First-principles data

When tetragonal Pt$_{5}$Cu$_{4}$ (I4/mmm, tetragonal) is calculated with r2SCAN, the formation energy is -0.12 eV/atom.

When Sr4As2ClBr (P-1) is calculated with rSCAN (remark: doubtful: it includes the strain energy of another functional's geometry), the formation energy is -1.87 eV/atom.

We ran HSE06 on NiAu4Li (P4/mmm) and found that its formation energy is -0.10 eV/atom.

We ran RPA@PBEsol on cubic TaMn (Pm-3m, cubic) (remark: doubtful: it includes the strain energy of another functional's geometry) and found that its formation energy is -0.29 eV/atom.

When CdF2 (Fm-3m) is measured, the formation enthalpy is -700.4 kJ/mol (C1 (fluorite), 298.15 K). We ran OFR2 on fluorite cadmium fluoride (Fm-3m, cubic) and found that its formation energy is -2.23 eV/atom.

We ran optB86b-vdW on cubic TiIrPdCu (F-43m, cubic) and found that its formation energy is -0.50 eV/atom.

We ran r2SCAN on LaCuGaGe2 (I-4m2) and found that its formation energy is -0.47 eV/atom.

When TaMo4S6Se4 (P3m1) is calculated with BEEF-vdW (remark: doubtful: it includes the strain energy of another functional's geometry), the formation energy is -0.59 eV/atom.

When Mg2ZnAs2 (P3m1) is calculated with r2SCAN, the formation energy is -0.61 eV/atom.

We ran r²SCAN+rVV10 on monoclinic titanium trisulfide (TiS$_{3}$) (P2$_{1}$/m, monoclinic) and found that its formation energy is -1.17 eV/atom.

We ran PBEsol on Ni5Cu2Sn (I4/mmm) and found that its formation energy is -0.09 eV/atom.

We ran r2SCAN on monoclinic NbV$_{2}$Pt$_{8}$ (C2/m, monoclinic) and found that its formation energy is -0.58 eV/atom.

When tetragonal Be$_{4}$HgTe$_{5}$ (I-4m2, tetragonal) is calculated with PET-OMat-S+D3(BJ) (machine-learned potential), the formation energy is -0.24 eV/atom.

When Al4TeSeS2 (R3m) is calculated with rVV10, the formation energy is -0.73 eV/atom.

When monoclinic BiTeS$_{4}$ (C2/m, monoclinic) is calculated with r²SCAN+rVV10, the formation energy is -0.11 eV/atom.

We ran r²SCAN+rVV10 on tetragonal Sr$_{3}$LaSbTe$_{3}$ (P4/mmm, tetragonal) and found that its formation energy is -1.84 eV/atom.